Simulation summary

Q: What does DFT-r2SCAN give for AuCu (No. 65)?
A: The total magnetic moment per formula unit is 0.00 μB.